Calculated properties

Compound & Space group & Functional & Result \\
\hline
LiRhIn₂ & Fm-3m & WC & unit cell volume 268.0 Å³; number of atoms in the cell 16 \\
In & R-3m & optB88-vdW & unit cell volume (hexagonal axes) 85.50 Å³; number of atoms in the cell 3; volume per atom 28.50 Å³ \\
Cs2CuAuH6 & I4/mmm & r2SCAN meta-GGA & unit cell volume 358.2 Å³; number of formula units Z 2; volume per atom 17.91 Å³ \\
D022 TaAl₃ & - & DFT (PBE) & unit cell volume 127.9 Å³; number of formula units Z 2; volume per atom 15.99 Å³ \\
Ta2As & P4/nmm & r2SCAN meta-GGA & unit cell volume (Z = 2) 106.7 Å³ \\
Tl3TaS4 & P-43m & r2SCAN meta-GGA & unit cell volume 456.2 Å³; number of atoms in the cell 8; volume per atom 57.03 Å³ \\
Ga₂AlN₂P & P3m1 & DFT (PBEsol) & unit cell volume (Z = 1) 82.33 Å³ \\
SbSI & R-3m & rev-vdW-DF2 & unit cell volume (hexagonal axes) 555.7 Å³; number of atoms in the cell 18 \\
WMoIrAl & F-43m & DFT (PBEsol) & unit cell volume (16 atoms) 234.7 Å³; volume per atom 14.67 Å³ \\
CsCrTe & P4/nmm & r2SCAN+rVV10 & unit cell volume 199.7 Å³; number of formula units Z 2; volume per atom 33.29 Å³ \\
K₂CrF₅ & P4/mmm & r2SCAN+U+rVV10 & unit cell volume 131.4 Å³; number of formula units Z 1 \\
Nb₂InB & Cmcm & r2SCAN meta-GGA & unit cell volume 261.9 Å³; number of atoms in the cell 16 \\
ordered Mg₀.₇₅Zn₀.₂₅Te & I-42m & r2SCAN meta-GGA & unit cell volume (16 atoms) 519.2 Å³ \\
Mo₃PdSe₈ & R-3 & HSE06 hybrid DFT & unit cell volume (hexagonal axes, Z = 3) 718.3 Å³ \\
ordered Ga₀.₅Al₀.₅Sb & C2/m & r2SCAN meta-GGA & unit cell volume (16 atoms) 472.8 Å³; volume per atom 29.55 Å³ \\
AgGaO2 & Pna21 & r2SCAN meta-GGA & unit cell volume 218.6 Å³; number of atoms in the cell 16 \\